Simulation summary

r²SCAN gives La3Zn (space group #221) a unit cell volume (Z = 1) of 121.4 Å³.
r²SCAN+rVV10 predicts that Na2PdBr4 (space group #14) has a unit cell volume (Z = 2) of 378.6 Å³ and a volume per atom of 27.04 Å³.
WC predicts that CsBiIn2Br6 (space group R3) has a unit-cell volume (hexagonal axes, 30 atoms) of 1209 Å³.
DFT-LDA predicts that α-AgF2 (space group Pbca) has a cell volume V of 156.1 Å³ and a number of formula units Z of 4.
r²SCAN predicts that CoRh2 (space group #164) has a unit cell volume (3 atoms) of 38.94 Å³.
r²SCAN predicts that CaLaIrNi (space group #38) has a unit cell volume (8 atoms) of 184.2 Å³.
GGA-PBEsol gives Cs6AgAuO2 (space group P-6m2) a unit-cell volume of 370.0 Å³, a number of formula units Z of 1 and a volume per atom of 37.00 Å³.
r²SCAN predicts that NiCr2O4 (space group C2/m) has a volume of the unit cell of 284.8 Å³ and a number of atoms in the cell of 28.